First-principles data

Pb2 Pd3 S2 (space group R-3m) by DFT-PBEsol => cell volume (hexagonal axes, 21 atoms) 422.5 Å³
Al1 S1 (space group P6_3mc) by r2SCAN+D3(BJ)-ATM => cell volume 350.0 Å³, number of formula units Z 8, volume per atom 21.88 Å³
In4 Mg1 (space group P-3m1) by r2SCAN+rVV10 => cell volume (5 atoms) 123.0 Å³
As2 Ca1 P2 Pd2 (space group Immm) by DFT-r2SCAN => cell volume (Z = 2) 291.0 Å³